Within DFT (r2SCAN), Cr₂CaO₄ (space group Pmma) is found to have a unit cell volume (28 atoms) of 324.8 Å³ and a volume per atom of 11.60 Å³. NbCsSBr₄ (space group C2) was studied in HSE06+D3, where its unit cell volume equals 438.5 Å³ and its number of atoms in the cell equals 14. Within DFT-PBE, Al₄Ni₃Pt (space group P4/mmm) is found to have a unit cell volume (8 atoms) of 102.2 Å³ and a volume per atom of 12.77 Å³. CsZr18Se4S12 (space group Cmm2) was studied in DFT (r2SCAN), where its unit cell volume (70 atoms) equals 1449 Å³. Within DFT (LDA), RuB (space group P-6m2) is found to have a unit cell volume (2 atoms) of 19.45 Å³. Within DFT (r2SCAN), Cu₃SrO₃ (space group C2/m) is found to have a unit cell volume of 1805 Å³ and a number of atoms in the cell of 140. InIrNbLi (space group F-43m) was studied in DFT (r2SCAN), where its unit cell volume equals 253.9 Å³ and its number of atoms in the cell equals 16. ordered Al₀.₆₂₅In₀.₁₂₅Ga₀.₂₅P₀.₇₅As₀.₂₅ (space group P1) was studied in DFT-PBEsol, where its unit cell volume (16 atoms) equals 344.4 Å³.